First-principles data

[HSEsol] Zn3TeSe2 [Cc]: cell volume V = 578.6 Å³, number of atoms in the cell = 24
[PET-MAD-S 1.6 (machine-learned potential)] AsClNaTi [R3m]: cell volume V (hexagonal axes, Z = 3) = 247.9 Å³
[HSE06+D3] CeCs₂O₃ [Cmc2₁]: cell volume V = 548.2 Å³, number of atoms in the cell = 24, volume per atom = 22.84 Å³
[r²SCAN] Nb5Ge3 [I4/mcm]: cell volume V (32 atoms) = 533.1 Å³
[HSE] CdGaPS [Pmn2₁]: cell volume V = 363.2 Å³, number of atoms in the cell = 16
[SevenNet-l3i5 (machine-learned potential)] TiPdZnAl [F-43m]: cell volume V = 243.2 Å³, number of atoms in the cell = 16
[GGA-PBE] IrNiSi₂ [Pmn2₁]: cell volume V = 108.3 Å³, number of atoms in the cell = 8, volume per atom = 13.54 Å³
[r²SCAN] C₃Fe₃Sc₂V₄ [C2/c]: cell volume V (Z = 4) = 587.0 Å³
[SOGGA11] CaCdHP [R3̄m]: cell volume V (hexagonal axes) = 478.9 Å³, number of formula units Z = 6, volume per atom = 19.95 Å³
[GGA-PBE] HfO₈TiZr₂ [P4̄2m]: cell volume V = 132.4 Å³, number of atoms in the cell = 12, volume per atom = 11.03 Å³
[r²SCAN] As₂Cu₂Y [Pnma]: cell volume V = 362.6 Å³, number of atoms in the cell = 20, volume per atom = 18.13 Å³
[PBE+D3(BJ)] GaInSe₂ [Cm]: cell volume V = 432.6 Å³, number of formula units Z = 4
[HSE] AgPdRhTa [Pmmm]: cell volume V = 62.07 Å³, number of atoms in the cell = 4
[r²SCAN+rVV10] K₂SnTe₅ [I4/mcm]: cell volume V (Z = 4) = 1102 Å³
[HISS] MgZr₃ [Pmmm]: cell volume V = 93.50 Å³, number of atoms in the cell = 4
[HSE] Al6P3AsSb2 [P3m1]: cell volume V = 283.4 Å³, number of formula units Z = 1
[r²SCAN+rVV10] MgP₄Si₂Zn [I4̄]: cell volume V = 316.3 Å³, number of atoms in the cell = 16
[r²SCAN+U] Cs₃NiO₆ [P1]: cell volume V (20 atoms) = 456.6 Å³
[r²SCAN] MoCoGa8 [Pm-3m]: cell volume V = 179.7 Å³, number of atoms in the cell = 10
[SevenNet-l3i5 (machine-learned potential)] C₂In₂Ti₃Zr₃ [Pmmm]: cell volume V = 171.3 Å³, number of formula units Z = 1
[GGA-PBEsol] Ba₂CdGa₂O₆ [C2/m]: cell volume V = 348.2 Å³, number of atoms in the cell = 22
[vdW-DF-cx] zircon-type holmium orthovanadate: cell volume V = 313.7 Å³, number of atoms in the cell = 24
[MACE-MPA-0 (machine-learned potential)] Nb₂O₈TiZr [I4/mmm]: cell volume V = 254.1 Å³, number of formula units Z = 2
[PET-OMAD-S (machine-learned potential)] Sc3RuPt2 [P-3m1]: cell volume V = 100.1 Å³, number of atoms in the cell = 6